Formula & Space group & Functional & Result \\
\hline
CoNi2Be3 & P4/mmm & r2SCAN & bulk modulus 204 GPa \\
CuMgF4 & I4/mcm & r2SCAN & separation of the two highest valence bands in the VBM spin channel 0.00 eV \\
Sc2Pt2Ga & C2/c & r2SCAN & principal EFG component Vzz at the Sc site 1.71 ×10²¹ V/m²; electric field gradient asymmetry η at the scandium nucleus 0.75; absolute value of eQV_zz/h at the scandium nucleus 9.11 MHz; Sc NQR frequency ν_NQR (highest line) 1.83 MHz; principal EFG component Vzz at the Ga site -4.57 ×10²¹ V/m²; electric field gradient asymmetry η at the gallium nucleus 0.02 \\
Co(AsF3)2(AsF6)2 & P21/c & r2SCAN+U+rVV10 & elastic constant C44 9.9 GPa; elastic constant C55 10.2 GPa; elastic constant C66 10.6 GPa; elastic constant C15 2.5 GPa; elastic constant C25 0.2 GPa; elastic constant C35 3.8 GPa \\